First-principles data

Formula; Space group; Functional; Result
ZrNbP₃O₁₂; R3c, No. 161; r2SCAN; "root-mean-square displacement of zirconium along the c axis at 298 K 0.073 angstrom; square root of the mean-square displacement (MSD) of Zr along an axis normal to c at 298 K 0.068 angstrom; root-mean-square displacement of niobium along the c axis at 298 K 0.069 angstrom; square root of the mean-square displacement (MSD) of Nb along an axis normal to c at 298 K 0.063 angstrom; root-mean-square displacement of phosphorus along the c axis at 298 K 0.081 angstrom; square root of the mean-square displacement (MSD) of P along an axis normal to c at 298 K 0.073 angstrom"
BaCa(SeO4)2; R-3; r2SCAN; "root-mean-square displacement of oxygen along the c axis at 298 K 0.132 angstrom; square root of the mean-square displacement (MSD) of O along an axis normal to c at 298 K 0.122 angstrom"